Calculations on AlTa$_{2}$C (Cm, no. 8) with r²SCAN yield a volume of the unit cell (8 atoms) of 114.2 Å³ and a volume per atom of 14.28 Å³.

Calculations on NiMgO$_{2}$ (P4/mmm, no. 123) with rigid-ion Morse (force field) yield a volume of the conventional unit cell (Z = 1) of 37.42 Å³.

Calculations on Mg3Pd4Ga2 (P-3m1) with MACE-MPA-0 (machine-learned potential) yield a conventional cell volume of 142.8 Å³ and a number of formula units Z of 1.

Calculations on LaSc2AlN4 (P2/m) with PET-OMAD-S (machine-learned potential) yield a conventional cell volume of 99.75 Å³ and a number of atoms in the cell of 8.